With r2SCAN, we obtain for Ca₂Ir₂ZnAl₃ intermetallic (No. 8) an interband ε2 (3 eV) of 9.4 and an interband ε2 (5 eV) of 4.3.